compound & symmetry & case & theory & remark & transition level above valence band (+2/+1) [eV] & transition level below conduction band (+2/+1) [eV] & transition level above valence band (+1/0) [eV] & transition level below conduction band (+1/0) [eV] & transition level above valence band (0/-1) [eV] & transition level below conduction band (0/-1) [eV] \\
\hline
KErO2 & R-3m & interstitial O & r2SCAN with HSE06 band edges & 4f levels left out & 0.33 & 5.31 & 0.99 & 4.65 & 3.23 & 2.41 \\